Simulation summary

Within ensemble Monte Carlo (on r2SCAN's valleys corrected by HSE06), chalcopyrite CuAlSe2 (I-42d) is found to have a percentage fall in electron velocity from its maximum on doubling the field of 27 %, a maximum electron drift velocity of 1.89 10⁷ cm/s, a field E at which electron v_d reaches 90% of v_max of 22 kV/cm, a Monte Carlo electron mobility along the field of 1200 cm2/V·s, a threshold field E_th for peak electron velocity of 30 kV/cm and an average electron energy at 100 kV/cm of 0.695 eV.
In3GaP4 (P-43m) was studied in ensemble Monte Carlo (on r2SCAN's valleys corrected by HSE06), where its percentage fall in electron velocity from its maximum on doubling the field equals 15 %, its maximum electron drift velocity equals 2.09 10⁷ cm/s, its field E at which electron v_d reaches 90% of v_max equals 8.6 kV/cm, its Monte Carlo electron mobility along the field equals 4000 cm2/V·s, its average electron energy at 100 kV/cm equals 0.810 eV and its average electron velocity over the first 50 nm at 100 kV/cm equals 4.38 10⁷ cm/s.